* rhombohedral MgGeN2 (space group R-3m): GGA-PBEsol electron band mass 0.40 m_e
* tetragonal SnHg2Dy2 (space group P4/mbm): r²SCAN average volume per atom 25 Å^3/atom
* tetragonal W4LaNa5O16 (space group I41/a), spin polarisation off: r²SCAN E_form -2.5 eV atom⁻¹
* rhombohedral NbSn2LuO6 (space group R3m): r²SCAN calculated band gap 2.8 eV
* rhombohedral WHfLi2O6 (space group R3): r²SCAN magnetization M 0.0 μB per atom
* tetragonal Cu2PbS2 (space group I4/mmm): HSE06 with spin-orbit coupling calculated band gap 0.5 eV
* trigonal Cd2PCl (space group P3m1), atomically thin sheet, 1L: PBE+D3(BJ) cleaving energy 0.3 J m⁻²
* tetragonal Au3Cs4F (space group I-4m2): r2SCAN+rVV10 average volume per atom 36 Å^3/atom